Computed values

Sc3TiNb3N8 in R-3m by r²SCAN → ρλ along the worst axis 27.8 ×10⁻¹⁶ Ω m²
Zr5Rh6In in Immm, #71 by r²SCAN → ρλ along the worst axis 23.7 ×10⁻¹⁶ Ω m²
La2Pd4Al3Ge in P-4m2 by r²SCAN → ρλ along the worst axis 33.4 ×10⁻¹⁶ Ω m²
La3CoIn3Sn2 in P-62m by r²SCAN → ρλ along the worst axis 48.7 ×10⁻¹⁶ Ω m²
Ca4In3 in R-3m, #166 by r²SCAN → ρλ along the worst axis 45.3 ×10⁻¹⁶ Ω m²
LaMgMnGe2 in I-4m2, #119 by r²SCAN → ρλ along the worst axis 35.8 ×10⁻¹⁶ Ω m², charge-current spin polarization Pj -7 %
Ca2Y3Pt4 in P21/c by r²SCAN → ρλ along the worst axis 39.8 ×10⁻¹⁶ Ω m²
La4Au in I4/m, #87 by r²SCAN → ρλ along the worst axis 20.6 ×10⁻¹⁶ Ω m²
NpSi in Cmcm, #63 by r²SCAN → ρλ along the worst axis 34.8 ×10⁻¹⁶ Ω m²
Zr3CuAu2Al3 in P-62m by r²SCAN → ρλ along the worst axis 43.9 ×10⁻¹⁶ Ω m²
Ba3Au2In4 in C2/m, #12 by r²SCAN → ρλ along the worst axis 44.7 ×10⁻¹⁶ Ω m²
PdSc6Se3S2 in C2/m, #12 by r²SCAN → ρλ along the worst axis 39.5 ×10⁻¹⁶ Ω m²
La2ScTe2S2 in I4/mmm by r2SCAN+rVV10 → ρλ along the worst axis 32.5 ×10⁻¹⁶ Ω m²
PrCo2B2 in I4/mmm, #139 by r²SCAN → ρλ along the worst axis 15.8 ×10⁻¹⁶ Ω m²
Mg4Ag2Au in R-3m, #166 by r²SCAN → ρλ along the worst axis 27.6 ×10⁻¹⁶ Ω m²
Nb3VRu2 in Cmmm, #65 by r²SCAN → ρλ along the worst axis 19.9 ×10⁻¹⁶ Ω m²